Computed values

- YAg2F5 (Pnma): r2SCAN hole eff. mass (b direction) 2.8 m_0, hole effective mass along a 24 m_0
- Mg4Te3S (Pmm2): r2SCAN+rVV10 hole effective mass along a 0.28 m_0, hole eff. mass (c direction) 1.5 m_0, hole eff. mass (b direction) 4.1 m_0
- Pu2Cl8F (P-1): r2SCAN+rVV10 m* of holes at 22° from the normal to (001) 6.5 m_0, hole eff. mass (6° from [1−10]) 10 m_0, hole eff. mass (8° from [111]) 19 m_0
- Mn2ZrO6 (C2/m): r2SCAN+U hole eff. mass (21° from [101]) 3.1 m_0, hole eff. mass (b direction) 8.8 m_0, hole eff. mass (2° from [10−1]) 16 m_0
- Ag2ReBr6 (R-3): r2SCAN+rVV10 hole effective mass in the ab plane 2.4 m_0, hole eff. mass (c direction) 6.4 m_0
- buergerite (NaFe3Al6Si6O21(BO3)3F): r2SCAN+U hole eff. mass (c direction) 27 m_0
- TbTmH2Br4 (P-6m2): r2SCAN+rVV10 hole effective mass in the ab plane 1.8 m_0, hole eff. mass (c direction) 1.1 m_0
- LiBaAcO3 (Cmcm): r2SCAN hole effective mass along a 1.6 m_0, hole eff. mass (c direction) 2.8 m_0, hole eff. mass (b direction) 8.7 m_0
- (O2)Bi2F6 (Cmce): r2SCAN+rVV10 hole effective mass along a 1.1 m_0, hole eff. mass (c direction) 1.7 m_0, hole eff. mass (b direction) 6.2 m_0
- K2PmBiSe4 (P2/m): r2SCAN+rVV10 hole effective mass along a 0.46 m_0, hole eff. mass (b direction) 2.3 m_0, effective hole mass along the ab-plane normal 16 m_0
- Hg2NiF8 (C2/m): r2SCAN+U+rVV10 hole effective mass at 9 degrees from the crystallographic c direction 0.97 m_0, hole effective mass at 9 degrees from the direction perpendicular to the bc plane 3.4 m_0
- CsAg2PS4 (I222): r2SCAN+rVV10 hole eff. mass (b direction) 0.51 m_0, hole eff. mass (c direction) 0.57 m_0, hole effective mass along a 0.57 m_0
- PO2F (P212121): r2SCAN+rVV10 hole eff. mass (c direction) 4.8 m_0, hole eff. mass (b direction) 5.4 m_0, hole effective mass along a 5.5 m_0
- C14H14N2 (P-1): r2SCAN+rVV10 hole band mass in a direction inclined at 3° to [100] 5.6 m_0, m* of holes at 3° from the normal to (001) 10 m_0
- LuSeBr (Pmmn): r2SCAN+rVV10 hole effective mass along a 0.34 m_0, hole eff. mass (b direction) 0.69 m_0
- AgSO3F (C2/m): r2SCAN+rVV10 hole eff. mass (b direction) 3.0 m_0, hole effective mass along a 3.3 m_0, effective hole mass along the ab-plane normal 21 m_0
- NaTmP2O7 (C2): r2SCAN hole eff. mass (22° from [101]) 3.0 m_0, hole eff. mass (b direction) 3.3 m_0, m*_h (∥ [10−1]) 9.2 m_0
- PrOsH5 (Cmcm): r2SCAN hole eff. mass (c direction) 0.61 m_0, hole effective mass along a 3.1 m_0, hole eff. mass (b direction) 11 m_0
- CoSb2S2O4F12 (P-1): r2SCAN+U+rVV10 effective mass of holes at 7° to the ac-plane normal 48 m_0
- NdYS3 (Pnma): r2SCAN hole effective mass along a 0.79 m_0, hole eff. mass (b direction) 1.0 m_0, hole eff. mass (c direction) 1.2 m_0
- (NH4)2C4O4 (C2/m): r2SCAN+rVV10 hole effective mass along a 4.2 m_0, hole eff. mass (b direction) 29 m_0, effective hole mass along the ab-plane normal 47 m_0
- Cu3Zn3(AsO4)4 (P21/c): r2SCAN hole eff. mass (b direction) 9.0 m_0, hole effective mass along a 18 m_0
- PbMgHg2F8 (P2/m): r2SCAN hole effective mass along a 1.2 m_0, hole eff. mass (b direction) 4.0 m_0
- hexagonal Sm2O3 (P-3m1): r2SCAN hole effective mass in the ab plane 2.2 m_0, hole eff. mass (c direction) 0.94 m_0